compound, space group, functional, result
indium chromium oxide (InCrO3), "R3c, No. 161", HSE06, net magnetic moment per formula unit 3.0 μB
barium gallium telluride (BaGa2Te4), "P4/nbm, No. 125", r2SCAN+rVV10, net magnetic moment 0.00 μB per formula unit